First-principles data

Within r²SCAN+rVV10, Hf2SnO5 (Pnma, No. 62) is found to have a formation energy of -3.19 eV/atom.
GdZnAsO (P4/nmm, No. 129) was studied in DFT (r2SCAN), where its quadrupole coupling size (Zn) equals 2.53 MHz, its highest NQR line (Zn) equals 0.759 MHz, its field gradient Vzz (As) equals 1.45 ×10²¹ V/m², its field gradient's asymmetry (As) equals 0.00, its quadrupole coupling size (As) equals 10.9 MHz and its highest NQR line (As) equals 5.45 MHz.
Within DFT (r2SCAN), TeO3 (Im-3) is found to have a shear modulus of 113 GPa and a Young's modulus of 264 GPa.
CaRhIn4 (Pmma, No. 51) was studied in DFT (r2SCAN), where its volume equals 23.0 Å³/atom.
Within r²SCAN+rVV10, TlBiS2 (0001) on Rb2HgO2 (101), fit 3 is found to have a work of separation of 0.679 J/m², a shortest distance across of 2.72 Å and an interface dipole of 1.99 eV.
A (1 1 1) slab of Ca6Sn2O (Fm-3m, No. 225) (11.2 Å film) was studied in PBEsol+D3(BJ), where its work function equals 3.36 eV.
K2V3O8 (P4bm, No. 100) was studied in r²SCAN+U, where its hole mass (in the ab plane) equals 4.8 m_e.
Within DFT (r2SCAN), LaGaSn (Cc, No. 9) is found to have an electrons per atom (filled shells, Ga 4p) of 2.1, a band centre from the Fermi level (filled shells, Ga 4p) of -3.14 eV, an electrons per atom (filled shells, Sn 5s) of 1.2, a band centre from the Fermi level (filled shells, Sn 5s) of -8.08 eV, an electrons per atom (filled shells, Sn 5p) of 2.7 and a band centre from the Fermi level (filled shells, Sn 5p) of -2.93 eV.
Within DFT (r2SCAN), La11Ni4Ge6 (C2/m) is found to have a resistivity times mean free path along worst axis of 111 ×10⁻¹⁶ Ω m².
Pt6CdAg3 (Pm, No. 6) was studied in DFT (PBEsol), where its bulk modulus equals 210 GPa.
Within rVV10, C3H12AlN (R3m, No. 160) (at 2 GPa) is found to have a volume of 8.2 Å³/atom.
Ba6TeSe3S2 (C2/m) was studied in r²SCAN+SOC, where its undoped conductivity over relaxation time (best conducting, 900 K) equals 5.2e-05 ×10¹⁸ per Ω m s, its undoped conductivity over relaxation time (second, 900 K) equals 4.6e-05 ×10¹⁸ per Ω m s and its undoped conductivity over relaxation time (third, 900 K) equals 3.2e-05 ×10¹⁸ per Ω m s.
YFe5CoNi3Si4 (Ima2, No. 46) (double counting: fixed, bands: pbesol, kelvin: 600) was studied in PBEsol+DMFT at 600 K with a fixed double counting, paramagnetic, where its paramagnet's gap by DMFT equals 0.0 eV, its mass enhancement by DMFT equals 2.08, its electronic heat capacity coefficient γ by DMFT, per formula unit equals 115.7 mJ/(mol K²), its paramagnet's largest lasting local moment along one axis by DMFT equals 1.06 μB and its largest instantaneous local moment along one axis by DMFT equals 1.99 μB.
Valence-band holes in Sr6Y2Al4O15 (C2, No. 5) was studied in HSE06+SOC (remark: The holes are so heavy that they may hop rather than move in bands, which the calculation assumes), where its Seebeck coefficient at 600 K (doping 1e+18 per cm³) equals 790 μV/K, its Seebeck coefficient at 600 K (doping 1e+19 per cm³) equals 592 μV/K, its Seebeck coefficient at 600 K (doping 1e+20 per cm³) equals 394 μV/K and its Seebeck coefficient at 600 K (doping 1e+21 per cm³) equals 202 μV/K.
Within r²SCAN+SOC, dihydrogen sulfide (I41/acd, No. 142) is found to have a valence spin splitting of 0.00 meV, a valence spin splitting coefficient α of 0.00 eV Å, a conduction spin splitting of 0.00 meV and a conduction spin splitting coefficient α of 0.00 eV Å.
Valence-band holes in Ba2YInO5 (Cmc21, No. 36) was studied in HSE06+SOC (remark: The holes are so heavy that they may hop rather than move in bands, which the calculation assumes), where its Seebeck coefficient at 900 K (doping 1e+18 per cm³) equals 870 μV/K, its Seebeck coefficient at 900 K (doping 1e+19 per cm³) equals 672 μV/K, its Seebeck coefficient at 900 K (doping 1e+20 per cm³) equals 474 μV/K and its Seebeck coefficient at 900 K (doping 1e+21 per cm³) equals 279 μV/K.
KCe2InBr8 (P2/m, No. 10) was studied in r²SCAN+U, where its distance to the next valence band of its spin equals 0.07 eV.
The 121Sb Mössbauer spectrum of InCrSbO6 (P42nm) was studied in DFT (r2SCAN), where its isomer shift against InSb (Sb) equals 7.95 mm/s, its quadrupole coupling (Sb) equals -2.12 mm/s, its field gradient Vzz (Sb) equals 4.84 ×10²¹ V/m² and its field gradient's asymmetry (Sb) equals 0.21.
Within DFT (r2SCAN), LiSrB3S6 (Cc, No. 9) is found to have a largest shear thickness coupling k2 of 1.8 %, a largest clamped film e31f of 0.24 C/m² and a largest harvesting figure of 0.88 GPa.
Within PET-OMAD-S (machine-learned potential), Zn3PdAg (C2/c, No. 15) (at 2.5 GPa) is found to have a lowest optical phonon at the zone centre (negative if imaginary) of 37.67 cm⁻¹.
Ir6Al2B (Fm-3m, No. 225) was studied in DFT (r2SCAN), where its field gradient Vzz (Al) equals 0.00 ×10²¹ V/m² and its field gradient Vzz (B) equals 0.00 ×10²¹ V/m².
Within DFT (r2SCAN), Zr2RuGe2 (C2/m, No. 12) is found to have an electrons per atom (filled shells, Ge 4p) of 2.9 and a band centre from the Fermi level (filled shells, Ge 4p) of -3.54 eV.
Within r²SCAN shifted to the HSE06 gap, Rb4CuF7 (C2/m, No. 12) is found to have a refractive index at long wavelengths of 1.55, an electronic permittivity of 2.39, a refractive index at 589 nm of 1.66, a birefringence at long wavelengths of 0.107, a birefringence at 589 nm of 0.219 and an onset of direct absorption at 1 per μm of 2.29 eV.
Within DFT (r2SCAN), VRh (Cmmm, No. 65) is found to have a formation energy of -0.43 eV/atom.